First-principles data

PBEsol gives the (001) Zr2N surface in I41/amd (9.5 Å film) an E_vac − EF of 3.29 eV.
r2SCAN gives the (110) Mn4Fe2Ga3 surface in I4/mmm an E_vac − EF of 4.61 eV.
HSE12 predicts that a (110)-oriented film of LaNi3Zn2 (about 12 Å thick (on the ordered crystal's own axes), with Co for the outermost Ni) (remark: doubtful) has an E_vac − EF of 3.51 eV.
r2SCAN predicts that the (110) Hf3Zr2C2N3 surface in I4mm (9.1 Å film) has an E_vac − EF of 2.53 eV.
r2SCAN gives the (001) TlCaN surface in P4/nmm an E_vac − EF of 4.86 eV.
PBEsol gives a (10-10)-oriented film of CuSe2 (about 10 Å thick) an E_vac − EF of 5.08 eV.
PBEsol predicts that the (100) CoNi2Si6 surface in C2/c (no spin) has an E_vac − EF of 4.88 eV.
LDA predicts that the (100) Nb2Ni surface in I4/mcm (12.3 Å film) has an E_vac − EF of 3.92 eV.
r²SCAN+rVV10 gives the (101) La2Te surface in I4/mmm (terminated by a half-occupied layer of La, with La and Te beneath) an E_vac − EF of 2.80 eV.
r2SCAN predicts that the (101) CaPdPtGe2 surface in P4/nmm (terminated by 2 Ca, with PdGe beneath) has an E_vac − EF of 2.53 eV.
r2SCAN predicts that the (010) YNi2Si surface in Pnma (Ni-terminated, with YSi beneath) has an E_vac − EF of 3.92 eV.
r2SCAN predicts that the (010) Sc2Mo3Ge4 surface in Pnma (Ge-terminated, with Sc beneath) has an E_vac − EF of 4.40 eV.